{"compound": "monoclinic BeGd2EuO5", "space_group": "P21/c", "method": "r2SCAN meta-GGA", "valence-band separation E_v1 − E_v2 within the VBM spin channel [eV]": 0.00}